First-principles data

cubic ZrTi3N (Pm-3m, no. 221) was studied in r²SCAN, where its absolute Raman scattering efficiency of the strongest line equals 0 ×10⁻⁹ per cm per sr and its combined scattering efficiency of all Raman-active modes equals 0 ×10⁻⁹ per cm per sr.

Within r²SCAN, cubic HoIn3 (Pm-3m, no. 221) is found to have an absolute Raman scattering efficiency of the strongest line of 0 ×10⁻⁹ per cm per sr and a combined scattering efficiency of all Raman-active modes of 0 ×10⁻⁹ per cm per sr.